Compound	Functional	Shortest distance across [Å]	Interface dipole [eV]
ScPt3 (110) on top of AgI (110)	r2SCAN+rVV10	2.65	-0.51
Th (111) on top of BaMg2Sb2 (0001)	r2SCAN+rVV10	3.14	0.395
P63/mmc TaS2(0001) on R-3m Bi2Te3(0001)	r2SCAN+rVV10	3.42	0.75
WN (0001) on top of hexagonal CdS (0001)A	r2SCAN+rVV10	2.20	1.21